First-principles data

Crystal	Space group	Functional	Volume of the unit cell (8 atoms) [Å³]
ScPdC2	P4/nmm	DFT-PBE	97.85